Computed values

formula	symmetry	system	method	electronic specific-heat coefficient γ [mJ/(mol K²)]
trigonal intermetallic NbMoCo4	P-3m1	(10-10) slab, 4.0 Å film	PBEsol+DMFT	54.246
Zn4CuNiSe8	F-43m	-	PBEsol+DMFT	27.40
orthorhombic ordered Zr0.5Ti0.5S	Pmma	1 + 1 superlattice	PBEsol+DMFT	2.996
orthorhombic intermetallic AuNi5	Cmmm	-	PBEsol+DMFT	120.12